First-principles data

Ba8 Br3 I1 Na4 O24 in Pm-3m by r2SCAN -> magnetic moment per formula unit 0.00 μB
Fe2 Hf1 O6 Sr1 in P4/mmm by r2SCAN+rVV10 (remark: another spin order may be lower) -> total magnetic moment per formula unit 7.21 μB
Cu1 Na1 Pt1 in Imma by r2SCAN+rVV10 -> magnetic moment 0.00 μB per formula unit
UCu2Si2 in I4/mmm by HISS -> magnetic moment per formula unit 0.33 μB
Ga9 Np3 Pt2 in Immm by r2SCAN -> total spin moment 3.83 μB per formula unit
Li1 N2 W1 in P63/mmc by r2SCAN+rVV10 -> total spin moment per formula unit 0.50 μB
Co3 Ni3 Pt2 in Pm by PBEsol (remark: another spin order may be lower) -> magnetic moment 7.62 μB per formula unit
BaAg2Sn2 in I4/mmm by PBE -> net magnetic moment 0.00 μB per formula unit
Co6 In2 Sb1 Sn1 in P-6m2 by r2SCAN (remark: another spin order may be lower) -> magnetic moment 8.26 μB per formula unit
Cs4 Np3 S8 V1 in R-3m by r2SCAN+rVV10 -> magnetic moment 14.00 μB per formula unit
Ir1 Os1 Re6 in P-6m2 by r2SCAN -> net moment 0.00 μB/formula unit
Co2 Os1 Si4 in I41/a by r2SCAN -> total spin moment per formula unit 0.00 μB
Fe3GeTe2 (FGT) in P63/mmc by OFR2 -> magnetic moment 6.73 μB per formula unit
Cr1 Cu1 F5 in P-1 by r2SCAN+U -> net moment per formula unit 0.00 μB
Si2P6O3F2 in P2 by r2SCAN+rVV10 -> magnetic moment per formula unit 0.00 μB
Li8 Mg1 Ni1 in P4mm by r2SCAN (remark: the magnetic order is undecided) -> total spin moment 0.03 μB/formula unit
BiBO3 in P212121 by HSEsol -> net moment 0.00 μB per formula unit
Ir1 Mn1 in P4/mmm by PBEsol (remark: not the ground state) -> total spin moment per formula unit 1.05 μB
Ag2 Hf1 Mn1 S4 in Pm by r2SCAN+rVV10 -> magnetic moment 0.00 μB per formula unit
wolframite-type manganese molybdate by r2SCAN+D3 (remark: D3 may have made this false; in its own antiferromagnetic order) -> magnetic moment 0.00 μB per formula unit
Ca2NiWO6 in P21/c by r2SCAN -> net magnetic moment per formula unit 0.00 μB
Hf3O4 in P-1 by r2SCAN -> magnetic moment 0.00 μB per formula unit
Ag5 Sr1 Ti3 in Cmcm by r2SCAN -> net moment 0.00 μB per formula unit
Sc2Hf4Ta3 in P63/mcm by PBEsol -> total magnetic moment 0.00 μB per formula unit
Pa1 Po2 in P-3m1 by r2SCAN+D4 -> total magnetic moment per formula unit 0.00 μB
Cs2Sc6Te9 in P-62m by r2SCAN+rVV10 -> total magnetic moment per formula unit 0.00 μB
Se4 Te2 in P-1 by r2SCAN+rVV10 -> magnetic moment 0.00 μB/formula unit
Ag2 Bi2 S3 Se1 in Imm2 by r2SCAN+rVV10 -> magnetic moment 0.00 μB per formula unit
NiPt3Si4 in Pm by r2SCAN -> magnetic moment 0.00 μB/formula unit
Na2LiFe6F18 in P321 by PBE+U (remark: another spin order may be lower) -> total spin moment 3.00 μB/formula unit
Ge1 Mn1 Ni1 Sn1 in F-43m by PW91 (remark: another spin order may be lower) -> net magnetic moment 4.37 μB/formula unit
Y2W3Ge4 in Pnma by r2SCAN -> magnetic moment 0.00 μB per formula unit